Computed values

[GGA-PBEsol] AgAl5Ta2 (space group P4/mmm, no. 123): lowest optical-branch frequency at the BZ center (negative for an imaginary mode) = 27.49 cm-1
[r²SCAN] nickeline (nickel arsenide): (ρλ)_c = 7.925 10⁻¹⁶ Ω m²
[optB88-vdW] α-SnO (space group P4/nmm), sheet, 2 layers: cleaving energy = 0.38 J m-2
[GGA-PBE] B2Ca2N2Ni (space group P-4m2, no. 115): mean atomic volume = 13.2 A^3/atom
[GGA-PBEsol] Al4SbAs3 (space group P-43m): electron band mass = 0.15 m₀
[r²SCAN+U] manganese(II) bromide (space group P-3m1, no. 164): volumetric mass density = 4.17 g/cm³, E_compound − E_competing phases = -247 meV atom⁻¹; vs observed: density 4.385 g/cm³ (298 K, specific gravity 25/4 C)
[derived from the RPA on formation and cohesion (on PBEsol's orbitals)] BCoTi (space group P-62m, no. 189): −ΔH_f per unit mass (RPA) = 1.694 kJ/g
[HSE] BaBe2O3 (space group P6/mmm, no. 191): calculated smallest valence-to-conduction band separation at the same k-point = 3.62 eV, volumetric mass density = 4.13 g/cm³
[GGA-PBEsol] ordered K0.75Na0.25MgSb (space group I4mm, no. 107): bulk modulus = 25 GPa
[HSE] CuDy3Se7Sn (space group P63, no. 173) (remark: 4f levels left out): calculated band gap = 1.91 eV
[PBE0] potassium pentafluorotellurate (space group I4mm, no. 107): calculated smallest valence-to-conduction band separation at the same k-point = 7.77 eV, volumetric mass density = 2.29 g/cm³, E_compound − E_competing phases = 38 meV atom⁻¹; vs observed: KTeF5 (Pbcm): density 3.547 g/cm³ (single crystal, 298 K, X-ray density)
[GGA-PBE] Cs3CuF6 (space group C2/m): max. atomic moment = 1.10 Bohr magnetons, μ_0M_s = 0.00 T, energy by which FM order is favored over the best competing order = -4 meV per magnetic atom
[r²SCAN] B2 TiRu (space group Pm-3m), at 9 GPa: DOS within ~0.2 eV of E_F = 0.239 states/eV per atom, average Fermi velocity = 7.014 10⁵ m/s
[PET-OMat-S (machine-learned potential)] Al2ClP (space group R-3m, no. 166) (remark: without LO-TO splitting): top zone-centre optical mode = 289 cm-1
[r²SCAN+D4] F6H3N (space group R3, no. 146): net magnetic moment μ = 0.00 μ_B/atom
[r²SCAN] Co2IO6 (space group R3, no. 146): volumetric mass density = 5.74 g/cm³, E_compound − E_competing phases = 73 meV atom⁻¹, cohesive energy = 3.84 eV atom⁻¹
[PBEsol, for the best-conducting or the mean polarisation] CaGe3Pd (space group I4mm, no. 107), wavelength: 633, thickness: 10: lowest plasmon excitation energy (polarization-averaged or polarized along the best-conducting direction) = 15.06 eV
[GGA-PBEsol] AuHf2 (space group I4/mmm, no. 139): DOS within ~0.2 eV of E_F = 0.360 states/eV per atom, average Fermi velocity = 4.949 10⁵ m/s, polarization-averaged intraband plasma energy = 3.745 eV, in-plane Drude plasma frequency = 3.844 eV, ω_p ∥ c = 3.541 eV, orientation-averaged ρλ product = 19.83 10⁻¹⁶ Ω m²
[GGA-PBE] MgNiO2 (space group P4/mmm, no. 123): calculated smallest valence-to-conduction band separation at the same k-point = 1.02 eV
[HSE] Mg3NO3Sc (space group P4/mmm, no. 123): calculated band gap = 2.08 eV
[HSE] Ba2PdPtH6 (space group I4/mmm): net magnetic moment μ = 0.00 μ_B/atom
[r²SCAN] RhCdZn (space group P4/mmm): volumetric mass density = 8.35 g/cm³, E_compound − E_competing phases = 81 meV atom⁻¹, cohesive energy = 2.91 eV atom⁻¹, DOS at the Fermi level = 0.28 per eV per atom
[GGA-PBE] B4BeCr4 (space group Immm, no. 71): mean atomic volume = 8.4 A^3/atom
[MS2] AsLiMg (space group F-43m, no. 216), at 5 GPa: mean atomic volume = 17.9 A^3/atom